First-principles data

Q: What does RPA+ on r2SCAN's orbitals give for potassium hopping between interstitial positions in α-quartz GeO₂ (charge state +1) (remark: this method missed its lab check)?
A: The migration energy along the [0 0 1] direction is 0.25 eV.

Q: What does HSE06 give for indium hopping between interstitial positions in monoclinic ZrO₂ (charge state +3)?
A: The 2D migration barrier in the (1̄ 0 2) plane is 2.02 eV.

Task: estimate the r²SCAN result for antimony hopping between interstitial positions in GaN (charge state +3) (remark: In r2SCAN another form that isn't compact lies up to 0.1 eV below the one that the barrier counts from).
Answer: 2D migration barrier in the (0 0 1) plane 1.59 eV and upper limit of the migration energy for three-dimensional diffusion 2.58 eV

Q: What does r2SCAN on a learned potential's paths give for Cd migration by the interstitial mechanism in CdGa4As4Se in R3m (charge: 2, path: the easiest)?
A: The E_mig is 0.36 eV.

Task: estimate the CCSD(T) embedded in RPA+ result for platinum hopping between interstitial positions in 4H-SiC (charge state +2) (remark: this method missed its lab check).
Answer: migration energy barrier Em within the (0 0 1) plane 1.71 eV

Q: What does RPA+ on r2SCAN's orbitals give for C migration by the interstitial mechanism in InP (zinc-blende, charge +2)?
A: The three-dimensional diffusion barrier is 1.30 eV.

Q: What does HSE06 give for nickel hopping between interstitial positions in tetragonal SrTiO₃ (charge state +2) (remark: At the highest saddle the closed shell isn't the lowest electronic state; If the spin changes on the way, to 2 unpaired electrons, the barrier in r2SCAN could be as low as 1.77 eV; If the spin changes on the way, to 2 unpaired electrons, the barrier in HSE06 could be as low as 1.78 eV)?
A: The three-dimensional migration energy is 2.85 eV.

Task: estimate the r²SCAN result for vacancy-assisted diffusion of substitutional scandium on titanium sites in anatase TiO₂ (charge state -5) (remark: The guest and the vacancy have formal charges of one sign, so they may repel, and be kept together only by the definition).
Answer: 2D migration barrier in the (1 0 1̄) plane 2.34 eV, energy of the highest-lying transition state in which the impurity atom moves 2.34 eV and upper limit of the migration energy for three-dimensional diffusion 2.44 eV

Task: estimate the r²SCAN result for chromium hopping between interstitial positions in tetragonal SnO (charge state 0, unpaired electrons: 2) (remark: At the lowest form or the saddle a carrier is only weakly bound, and spreads over much of the supercell; If the spin changes on the way, to 4 unpaired electrons, the barrier in r2SCAN in the smaller cell could be as low as 1.52 eV).
Answer: 2D migration barrier in the (0 0 1) plane 2.12 eV and upper limit of the migration energy for three-dimensional diffusion 2.44 eV

Q: What does r²SCAN give for indium hopping between interstitial positions in AlAs (charge state +3)?
A: The three-dimensional diffusion barrier is 1.55 eV.

Q: What does r2SCAN on a learned potential's paths give for silver hopping between interstitial positions in AgCu₂F₆ in C2/m (path: the easiest)?
A: The E_mig is 0.18 eV.

Task: estimate the RPA+ on r2SCAN's orbitals result for vacancy-assisted diffusion of substitutional yttrium on gallium sites in β-Ga₂O₃ (charge state -3) (remark: r2SCAN's barrier changed by +0.34 eV from the smaller supercell to the larger, so it may not be converged in the cell's size; In r2SCAN a form with the empty site further from the guest, or the host further rearranged, lies up to 0.2 eV below the lowest compact form; this method missed its lab check).
Answer: migration energy along the [0 1 0] direction 1.84 eV

Task: estimate the HSE06 result for oxygen vacancy migration in bixbyite Y₂O₃ (charge state +2) (remark: not checked against measurements).
Answer: single-hop energy barrier at the third-shortest hop distance of 3.12 Å 0.61 eV

Q: What does HSE06 give for Sb migration by the interstitial mechanism in MgO in Fm-3m (rock-salt, charge -1)?
A: The three-dimensional migration energy is 0.77 eV.

Task: estimate the r²SCAN result for tantalum hopping between interstitial positions in Si (charge state +1, unpaired electrons: 2).
Answer: three-dimensional migration energy 2.34 eV

Q: What does RPA+ on HSE06's orbitals give for phosphorus hopping between interstitial positions in ordered zinc-blende Si₀.₅Ge₀.₅ (charge state -1)?
A: The three-dimensional diffusion barrier is 0.64 eV.